[HSE06] Cr2 O12 P3 [R-3]: smallest principal electron effective mass = 1.9 m_0, maximum electron effective mass m*_e,max over all directions = 26 m_0, electron density-of-states effective mass = 4.4 m_0, conduction-band effective DOS at 300 K = 2.4e+20 cm^-3, hole eff. mass = 5.0 m_0, smallest eigenvalue of the hole effective mass tensor = 3.5 m_0
[HSE06 with spin–orbit coupling] SbTeSe [C2/m]: smallest principal electron effective mass = 0.082 m_0, maximum electron effective mass m*_e,max over all directions = 0.96 m_0, electron density-of-states effective mass = 0.35 m_0, conduction-band effective DOS at 300 K = 5.3e+18 cm^-3, hole eff. mass = 0.28 m_0, smallest eigenvalue of the hole effective mass tensor = 0.17 m_0